{"formula": "K2SnSeTe", "sg": "P21/m", "xc": "DFT (PBEsol)", "formation energy [eV per atom]": -0.82}
{"formula": "Ti4MoN5", "sg": "I4/mmm", "xc": "r2SCAN meta-GGA", "formation energy [eV per atom]": -1.62}
{"formula": "SrGaB2O6", "sg": "R-3", "xc": "r2SCAN meta-GGA", "formation energy [eV per atom]": -2.46}
{"formula": "Nd2B6O10(OH)4·H2O", "sg": "C2/c", "xc": "r²SCAN+rVV10", "formation energy [eV per atom]": -2.42}
{"formula": "RbCu2VS4", "sg": "Ama2", "xc": "r2SCAN meta-GGA", "formation energy [eV per atom]": -0.99}
{"formula": "TaNbPtS6", "sg": "Cm", "xc": "DFT-LDA", "remark": "doubtful: it includes the strain energy of another functional's geometry", "formation energy [eV per atom]": -0.90}
{"formula": "TaVSi2P2", "sg": "P4mm", "xc": "MS2", "remark": "doubtful: it includes the strain energy of another functional's geometry", "formation energy [eV per atom]": -0.50}
{"formula": "C8H10F3N3O4", "sg": "P1", "xc": "r²SCAN+rVV10", "formation energy [eV per atom]": -0.67}
{"formula": "C17H17N3O4", "sg": "P1", "xc": "r²SCAN+rVV10", "formation energy [eV per atom]": -0.26}
{"formula": "YNi4PSe4", "sg": "P3", "xc": "r²SCAN+rVV10", "formation energy [eV per atom]": -0.82}
{"formula": "In5As2Sb3", "sg": "R3m", "xc": "DFT (PBEsol)", "formation energy [eV per atom]": -0.10}
{"formula": "Fr2MnF6", "sg": "Fm-3m", "xc": "r²SCAN+U", "formation energy [eV per atom]": -2.92}
{"formula": "Sr3Mn2Sn7", "sg": "Cmmm", "xc": "r2SCAN meta-GGA", "formation energy [eV per atom]": -0.40}
{"formula": "CaRhC", "sg": "P42/mmc", "xc": "DFT-LDA", "remark": "doubtful: it includes the strain energy of another functional's geometry", "formation energy [eV per atom]": 0.01}
{"formula": "Nb2MoSe6", "sg": "C2/m", "xc": "r²SCAN+SOC", "remark": "doubtful: it includes the strain energy of another functional's geometry", "formation energy [eV per atom]": -0.84}
{"formula": "K2PbBr6", "sg": "I4/m", "xc": "LAK", "formation energy [eV per atom]": -1.37}